Calculated properties

DFT-HSE06 predicts that Cs2LiY(BH4)6 (Fm-3) has a theoretical band-gap energy of 6.29 eV. HSE06+D3 gives 3R-MoS2 (sheared by +2.25% between the [11-20] and [0001] axes) a theoretical band-gap energy of 1.58 eV.